DFT results

formula & space group & theory & remark & unit cell volume [Å³] & number of formula units Z & volume per atom [Å³] \\
\hline
Ni3 Pd1 Si4 & Pm & GFN1-xTB (tight binding) & doubtful: it relaxed to a cell whose proportions differ from the given one's by over 8% & 114.8 & 1 & 14.36 \\